Calculated properties

DFT (r2SCAN) run on Y4CN [Imma] finished: wavelength (dip in reflectance) = 420 nm, reflectance (dip in reflectance) = 22 %
r2SCAN+rVV10 run on CuAsS [R-3m, No. 166] finished: wavelength (dip in reflectance) = 620 nm, reflectance (dip in reflectance) = 16 %
DFT (r2SCAN) run on Sr₂Ir [Fm-3m, No. 225] finished: wavelength (dip in reflectance) = 520 nm, reflectance (dip in reflectance) = 27 %
DFT (r2SCAN) run on RuRh₅ [P4/mmm, No. 123] finished: wavelength (dip in reflectance) = 400 nm, reflectance (dip in reflectance) = 74 %
DFT (r2SCAN) run on Sr₅YZn₆ [Cmmm, No. 65] finished: wavelength (dip in reflectance) = 630 nm, reflectance (dip in reflectance) = 52 %
DFT (r2SCAN) run on La₅IrIn₂ [Pbam, No. 55] finished: wavelength (dip in reflectance) = 400 nm, reflectance (dip in reflectance) = 39 %
r2SCAN+rVV10 run on LaPtSb [P6₃mc, No. 186] finished: wavelength (dip in reflectance) = 490 nm, reflectance (dip in reflectance) = 38 %
DFT (r2SCAN) run on Mg2Sb [C2/m] finished: wavelength (dip in reflectance) = 520 nm, reflectance (dip in reflectance) = 42 %
DFT (r2SCAN) run on ordered AgGa₀.₅Al₁.₅ [P6₃/mmc, No. 194] finished: wavelength (dip in reflectance) = 440 nm, reflectance (dip in reflectance) = 78 %